Computed values

formula	symmetry	method	result	expt.
Ca5Al2As2S5	P3m1	DFT (r2SCAN)	calculated density 2.89 g/cm3; formation energy ΔEcp relative to the most competing phases 45 meV/atom; crystal binding energy relative to isolated atoms 4.61 eV/atom	-
hexagonal Tc2RuPd	P6_3/mmc	DFT (r2SCAN)	calculated density 11.84 g/cm3; crystal binding energy relative to isolated atoms 5.71 eV/atom; electronic DOS g(EF) 1.10 per eV per atom	-
cubic Ta3TiC4	Pm-3m	DFT-PBEsol	calculated density 12.35 g/cm3; mean nearest-neighbor separation 2.206 Å; a-axis lattice constant 4.412 Å; mean bond length at the Ta site for 6-fold coordination 2.206 Å; mean bond length at the Ti site for 6-fold coordination 2.206 Å	-
orthorhombic RbScBrCl2	Cmcm	r²SCAN+rVV10	calculated density 3.37 g/cm3; formation energy ΔEcp relative to the most competing phases 9 meV/atom; crystal binding energy relative to isolated atoms 4.00 eV/atom; electronic DOS g(EF) 0.35 per eV per atom	-
cubic CaPd6Sb	Fm-3m	DFT (r2SCAN)	calculated density 10.10 g/cm3; formation energy ΔEcp relative to the most competing phases 10 meV/atom; crystal binding energy relative to isolated atoms 4.15 eV/atom; electronic DOS g(EF) 0.29 per eV per atom	-
orthorhombic LuAP (LuAlO3)	Cmcm	DFT (r2SCAN)	calculated density 8.43 g/cm3; formation energy ΔEcp relative to the most competing phases 106 meV/atom; crystal binding energy relative to isolated atoms 6.77 eV/atom	LuAlO3 (perovskite, Pnma): density = 8.3 g/cm³ (single crystal, Ce-activated)
hexagonal CrIrP	P-62m	DFT-PBE	calculated density 11.21 g/cm3; formation energy ΔEcp relative to the most competing phases 71 meV/atom; crystal binding energy relative to isolated atoms 5.38 eV/atom; electronic DOS g(EF) 0.54 per eV per atom	-
LiScSi	F-43m	DFT (r2SCAN)	calculated density 2.15 g/cm3; formation energy ΔEcp relative to the most competing phases 161 meV/atom	-
RbPt4P	P-1	DFT (r2SCAN)	calculated density 9.20 g/cm3; formation energy ΔEcp relative to the most competing phases 21 meV/atom; crystal binding energy relative to isolated atoms 4.79 eV/atom; electronic DOS g(EF) 0.29 per eV per atom	-
orthorhombic Ta3W2NiSi3	Amm2	DFT-PBE	calculated density 13.00 g/cm3; formation energy ΔEcp relative to the most competing phases 7 meV/atom; crystal binding energy relative to isolated atoms 7.11 eV/atom; electronic DOS g(EF) 0.47 per eV per atom	-
rhombohedral Au2Sn3Sb	R-3	DFT (r2SCAN)	calculated density 9.60 g/cm3; crystal binding energy relative to isolated atoms 3.25 eV/atom; electronic DOS g(EF) 0.52 per eV per atom	-
CsVTe2	P4222	r²SCAN+rVV10	calculated density 4.76 g/cm3; formation energy ΔEcp relative to the most competing phases 73 meV/atom; crystal binding energy relative to isolated atoms 3.48 eV/atom; electronic DOS g(EF) 0.27 per eV per atom	-
rhombohedral KAgPdBr6	R3	r²SCAN+rVV10	calculated density 4.64 g/cm3; formation energy ΔEcp relative to the most competing phases 67 meV/atom; crystal binding energy relative to isolated atoms 2.61 eV/atom	-
tetragonal ordered K0.6Na0.4F	I4/mmm	DFT (r2SCAN)	calculated density 2.60 g/cm3; formation energy ΔEcp relative to the most competing phases 71 meV/atom; crystal binding energy relative to isolated atoms 3.78 eV/atom	-
Lu2(CN2)Cl4	C2/m	r²SCAN+D4	calculated density 3.78 g/cm3	-
MnSO4	Cmcm	DFT-PBE	calculated density 3.32 g/cm3; formation energy ΔEcp relative to the most competing phases -47 meV/atom; crystal binding energy relative to isolated atoms 4.64 eV/atom	density = 3.47 g/cm³ (α, X-ray density, from lattice constants)
tetragonal Cd3Mn2Te5	I-4m2	r²SCAN+rVV10	calculated density 5.45 g/cm3; formation energy ΔEcp relative to the most competing phases 7 meV/atom; crystal binding energy relative to isolated atoms 2.87 eV/atom	-
orthorhombic LiCaSc2C4	Immm	DFT (r2SCAN)	calculated density 3.01 g/cm3; formation energy ΔEcp relative to the most competing phases 124 meV/atom; crystal binding energy relative to isolated atoms 5.55 eV/atom; electronic DOS g(EF) 0.41 per eV per atom	-
monoclinic MgMn3Fe8O16	Pm	r²SCAN+U	calculated density 4.83 g/cm3; formation energy ΔEcp relative to the most competing phases 6 meV/atom	-
Ra2BaMoO6	I4/m	DFT (r2SCAN)	calculated density 7.45 g/cm3; crystal binding energy relative to isolated atoms 5.49 eV/atom	-
LaTh2PS4	Pmc21	DFT (r2SCAN)	calculated density 6.44 g/cm3; formation energy ΔEcp relative to the most competing phases 146 meV/atom; crystal binding energy relative to isolated atoms 5.98 eV/atom	-
Ni2RhAl3	P4/mmm	DFT-PBEsol	calculated density 6.82 g/cm3; electronic DOS g(EF) 0.38 per eV per atom	-
cubic Ba2PdMoO6	Fm-3m	r²SCAN+U	calculated density 6.80 g/cm3; formation energy ΔEcp relative to the most competing phases 74 meV/atom	-
cubic silicon tetrafluoride (SiF4)	I-43m	r²SCAN+D4	calculated density 2.35 g/cm3	density = 2.12 g/cm³ (cubic)